* Ba₃Au₂ in R3̄c: r2SCAN electrons per atom (filled shells, Ba 5p) 6.0, band centre from the Fermi level (filled shells, Ba 5p) -14.50 eV, electrons per atom (filled shells, Au 5d) 9.9, band centre from the Fermi level (filled shells, Au 5d) -4.77 eV
* Na₂Tl₃Br₅ in C2/m: r²SCAN+rVV10 electrons per atom (filled shells, Tl 6s) 1.9, band centre from the valence band top (filled shells, Tl 6s) -3.72 eV, electrons per atom (filled shells, Tl 6p) 0.9, electrons per atom (filled shells, Br 4p) 5.5, band centre from the valence band top (filled shells, Br 4p) -1.86 eV
* AgPd₂(PO₄)₂ in Fddd: r2SCAN electrons per atom (filled shells, Ag 4d) 9.6, band centre from the Fermi level (filled shells, Ag 4d) -2.20 eV, electrons per atom (filled shells, Pd 4d) 8.4, band centre from the Fermi level (filled shells, Pd 4d) -2.15 eV, electrons per atom (filled shells, P 3p) 1.1, band centre from the Fermi level (filled shells, P 3p) -6.41 eV
* InAlVF₆ in P312: r²SCAN+U electrons per atom (filled shells, V 3d) 3.4, band centre from the valence band top (filled shells, V 3d) -0.70 eV, electrons per atom (filled shells, F 2p) 5.7, band centre from the valence band top (filled shells, F 2p) -6.37 eV
* Na₃PuV₂Se₆ in C2/m: r2SCAN electrons per atom (filled shells, Pu 6d) 2.4, electrons per atom (filled shells, Pu 5f) 5.2, band centre from the valence band top (filled shells, Pu 5f) -1.44 eV, electrons per atom (filled shells, V 3d) 3.7, band centre from the valence band top (filled shells, V 3d) -1.33 eV, electrons per atom (filled shells, Se 4p) 4.8
* Ba3Fe2ZrO8 in P-3m1: r²SCAN+U electrons per atom (filled shells, O 2p) 5.2, band centre from the valence band top (filled shells, O 2p) -2.02 eV
* YGe2 in Cmcm: r2SCAN electrons per atom (filled shells, Y 4d) 2.1, band centre from the Fermi level (filled shells, Y 4d) -2.29 eV, electrons per atom (filled shells, Ge 4s) 1.4, band centre from the Fermi level (filled shells, Ge 4s) -8.12 eV, electrons per atom (filled shells, Ge 4p) 2.7, band centre from the Fermi level (filled shells, Ge 4p) -2.48 eV
* Fe₅Pt₄ in I4/mmm: r2SCAN electrons per atom (filled shells, Fe 3d) 6.6, band centre from the Fermi level (filled shells, Fe 3d) -3.20 eV, electrons per atom (filled shells, Pt 5d) 9.1, band centre from the Fermi level (filled shells, Pt 5d) -3.71 eV
* Y₂MgZr₃N₆ in C2/m: r2SCAN electrons per atom (filled shells, Y 4d) 1.6, band centre from the Fermi level (filled shells, Y 4d) -4.01 eV, electrons per atom (filled shells, Zr 4d) 2.2, band centre from the Fermi level (filled shells, Zr 4d) -4.37 eV, electrons per atom (filled shells, N 2p) 4.2, band centre from the Fermi level (filled shells, N 2p) -4.31 eV
* Pd₄Ag₃Bi₂ in P3̄m1: r2SCAN electrons per atom (filled shells, Bi 6p) 3.3, band centre from the Fermi level (filled shells, Bi 6p) -3.97 eV
* Y₂AgGa₃ in Cm: r2SCAN electrons per atom (filled shells, Y 4d) 2.1, band centre from the Fermi level (filled shells, Y 4d) -2.23 eV, electrons per atom (filled shells, Ag 4d) 9.7, band centre from the Fermi level (filled shells, Ag 4d) -5.44 eV, electrons per atom (filled shells, Ga 4s) 1.1, band centre from the Fermi level (filled shells, Ga 4s) -6.84 eV
* C₂₄H₂₄CuN₆O₁₄S₂ in P1̄: r²SCAN+rVV10 electrons per atom (filled shells, N 2p) 3.6, band centre from the valence band top (filled shells, N 2p) -5.20 eV, electrons per atom (filled shells, H 1s) 0.5, band centre from the valence band top (filled shells, H 1s) -6.57 eV, electrons per atom (filled shells, Cu 3d) 9.3, band centre from the valence band top (filled shells, Cu 3d) -2.24 eV
* TiPdZnIn in F4̄3m: r2SCAN electrons per atom (filled shells, In 5s) 1.2, band centre from the Fermi level (filled shells, In 5s) -7.11 eV, electrons per atom (filled shells, In 5p) 2.9, band centre from the Fermi level (filled shells, In 5p) -3.68 eV
* Ca2RhSbO6 in P21/c: r2SCAN electrons per atom (filled shells, Rh 4d) 7.3, band centre from the valence band top (filled shells, Rh 4d) -2.35 eV, electrons per atom (filled shells, Sb 5s) 0.7, band centre from the valence band top (filled shells, Sb 5s) -9.39 eV, electrons per atom (filled shells, Sb 5p) 1.1, band centre from the valence band top (filled shells, Sb 5p) -6.12 eV
* BaCoIrO₆ in P312: r²SCAN+U electrons per atom (filled shells, O 2p) 4.9, band centre from the valence band top (filled shells, O 2p) -3.57 eV
* LaIrGa in P-62m: r2SCAN electrons per atom (filled shells, La 5d) 2.2, band centre from the Fermi level (filled shells, La 5d) -2.78 eV, electrons per atom (filled shells, La 4f) 0.2, band centre from the Fermi level (filled shells, La 4f) -1.87 eV, electrons per atom (filled shells, Ir 5d) 8.0, band centre from the Fermi level (filled shells, Ir 5d) -2.41 eV
* cubic double perovskite Ba₂YBiO₆: r2SCAN electrons per atom (filled shells, Ba 5p) 5.9, band centre from the valence band top (filled shells, Ba 5p) -10.81 eV, electrons per atom (filled shells, Y 4d) 1.4, band centre from the valence band top (filled shells, Y 4d) -2.19 eV, electrons per atom (filled shells, Bi 6s) 0.9, band centre from the valence band top (filled shells, Bi 6s) -8.16 eV
* LaScO₂S in P4mm: r2SCAN electrons per atom (filled shells, O 2p) 4.9, band centre from the valence band top (filled shells, O 2p) -2.46 eV, electrons per atom (filled shells, S 3p) 4.8, band centre from the valence band top (filled shells, S 3p) -1.15 eV
* Zr4Co2Zn5 in P2/m: r2SCAN electrons per atom (filled shells, Zr 4d) 3.4, band centre from the Fermi level (filled shells, Zr 4d) -2.04 eV, electrons per atom (filled shells, Co 3d) 7.9, band centre from the Fermi level (filled shells, Co 3d) -2.14 eV, electrons per atom (filled shells, Zn 3d) 9.9, band centre from the Fermi level (filled shells, Zn 3d) -7.26 eV
* Li₃CoMnO₅ in C2/m: r²SCAN+U electrons per atom (filled shells, Co 3d) 7.2, band centre from the valence band top (filled shells, Co 3d) -2.03 eV, electrons per atom (filled shells, Mn 3d) 4.8, band centre from the valence band top (filled shells, Mn 3d) -4.06 eV, electrons per atom (filled shells, O 2p) 5.1, band centre from the valence band top (filled shells, O 2p) -3.00 eV
* TlBa₂ReN₄ in P2₁/m: r2SCAN electrons per atom (filled shells, Re 5d) 4.5, band centre from the valence band top (filled shells, Re 5d) -3.98 eV, electrons per atom (filled shells, N 2p) 4.2, band centre from the valence band top (filled shells, N 2p) -2.06 eV
* BiPd₃O₆ in Cmmm: r2SCAN electrons per atom (filled shells, O 2p) 4.9, band centre from the Fermi level (filled shells, O 2p) -4.58 eV
* AgMgPO₄ in I4̄: r2SCAN electrons per atom (filled shells, Ag 4d) 9.9, band centre from the valence band top (filled shells, Ag 4d) -1.17 eV, electrons per atom (filled shells, P 3p) 1.1, band centre from the valence band top (filled shells, P 3p) -5.84 eV, electrons per atom (filled shells, O 2p) 5.2, band centre from the valence band top (filled shells, O 2p) -3.62 eV
* ScCo₂Ga₃ in Cmcm: r2SCAN electrons per atom (filled shells, Sc 3d) 1.8, band centre from the Fermi level (filled shells, Sc 3d) -2.00 eV, electrons per atom (filled shells, Co 3d) 8.0, band centre from the Fermi level (filled shells, Co 3d) -1.82 eV, electrons per atom (filled shells, Ga 4s) 1.1, band centre from the Fermi level (filled shells, Ga 4s) -6.97 eV